Simulation summary

We ran PBE+D3(BJ) on a two-dimensional crystal of MoReS3Se (Pm) (thickness 1 layer) and found that its cleaving energy is 0.65 J/m2.

When a two-dimensional crystal of CdI2-type MgI2 (P-3m1) (2-layer) is calculated with r2SCAN+D3(BJ), the cleaving energy is 0.19 J/m2.

When a two-dimensional crystal of InSbSe3 (R3m) (thickness 1 layer) is calculated with r2SCAN+D3(BJ), the cleaving energy is 0.32 J/m2.

We ran PET-OMat-S+D3(BJ) (machine-learned potential) on a two-dimensional crystal of In3GaSe3S (Cm) (2-layer) and found that its cleaving energy is 0.31 J/m2.

We ran r2SCAN+rVV10 on a sheet of PbO (P4/nmm) (2 layers) and found that its cleaving energy is 0.38 J/m2.

When a sheet of Hf4S5Se3 (Cm) (1 layer) is calculated with MACE-MPA-0+D3(BJ) (machine-learned potential), the cleaving energy is 0.42 J/m2.

We ran PBE+D3(BJ) on a two-dimensional crystal of SbAsP2 (P1) (thickness 1 layer) and found that its cleaving energy is 0.68 J/m2.

We ran PET-MAD-S 1.6+D3(BJ) (machine-learned potential) on a two-dimensional crystal of W2SSe3 (C2/m) (2-layer) and found that its cleaving energy is 0.47 J/m2.

We ran rev-vdW-DF2 on a two-dimensional crystal of SnGeSeTe (Pm) (thickness 1 layer) (remark: doubtful) and found that its cleaving energy is 0.52 J/m2.

When a sheet of WTe2 (Pmn21) (2 layers) is calculated with r2SCAN+rVV10, the cleaving energy is 0.35 J/m2.

When a two-dimensional crystal of H2FeO2 (P-3m1) (3-layer) is calculated with r2SCAN+rVV10, the cleaving energy is 0.72 J/m2.

When a two-dimensional crystal of Cd2HgCl6 (C2/m) (2-layer) is calculated with LDA, the cleaving energy is 0.15 J/m2.

We ran PBE+D3(BJ) on a two-dimensional crystal of W2Se3Te (P21/m) (2-layer) and found that its cleaving energy is 0.61 J/m2.

We ran PBE+D3(BJ) on a two-dimensional crystal of YSbI6 (R3) (thickness 1 layer) and found that its cleaving energy is 0.20 J/m2.

We ran MACE-MPA-0+D3(BJ) (machine-learned potential) on a two-dimensional crystal of Ga2TeSe (P3m1) (3-layer) and found that its cleaving energy is 0.38 J/m2.

When a sheet of BP (P-6m2) (2 layers) is calculated with LDA, the cleaving energy is 0.17 J/m2.

When a sheet of MoSeTe (P21/m) (2 layers) is calculated with PBE+D3(BJ), the cleaving energy is 0.50 J/m2.

When a two-dimensional crystal of GeBi2Te4 (R3m) (thickness 1 layer) is calculated with LDA, the cleaving energy is 0.35 J/m2.

When a two-dimensional crystal of BiSb3Se4Te2 (Pm) (thickness 1 layer) is calculated with PET-OMAD-S+D3(BJ) (machine-learned potential), the cleaving energy is 0.71 J/m2.

We ran LDA on a sheet of CrI2 (Cmc21) (1 layer) (remark: doubtful: it relaxed to a cell whose proportions differ from the given one's by over 8%) and found that its cleaving energy is 0.23 J/m2.

When a two-dimensional crystal of ZnCl2 (R-3m) (thickness 1 layer) is calculated with PET-OMat-S+D3(BJ) (machine-learned potential), the cleaving energy is 0.21 J/m2.

When a two-dimensional crystal of Sb4Se3Te3 (Pm) (thickness 1 layer) is calculated with PET-OMat-S+D3(BJ) (machine-learned potential), the cleaving energy is 0.52 J/m2.

We ran PBE+D3(BJ) on a sheet of Mo2S3Se (C2/m) (1 layer) and found that its cleaving energy is 0.53 J/m2.

We ran rVV10 on a two-dimensional crystal of WMoTe4 (Pmma) (3-layer) and found that its cleaving energy is 0.47 J/m2.

When a two-dimensional crystal of AgInCl4 (C2/m) (2-layer) is calculated with PBE+D3(BJ), the cleaving energy is 0.21 J/m2.

We ran optB88-vdW on a sheet of Hf2ZrS6 (R-3) (1 layer) and found that its cleaving energy is 0.39 J/m2.

When a two-dimensional crystal of InOBr (Pmmn) (thickness 1 layer) is calculated with PBE+D3(BJ), the cleaving energy is 0.22 J/m2.

When a sheet of InTe (R3m) (2 layers) is calculated with r2SCAN+D3(BJ) (remark: doubtful: it includes the strain energy of another functional's geometry), the cleaving energy is 0.22 J/m2.

We ran PET-OMat-S+D3(BJ) (machine-learned potential) on a sheet of InS (C2/m) (2 layers) and found that its cleaving energy is 0.57 J/m2.

We ran LDA on a two-dimensional crystal of GeSb2Te4 (R3m) (2-layer) and found that its cleaving energy is 0.46 J/m2.

We ran rev-vdW-DF2 on a two-dimensional crystal of FeCoP2S6 (C2) (2-layer) and found that its cleaving energy is 0.33 J/m2.

We ran PBE+D3(BJ) on a two-dimensional crystal of TaSn3Se8 (P2/m) (thickness 1 layer) and found that its cleaving energy is 0.38 J/m2.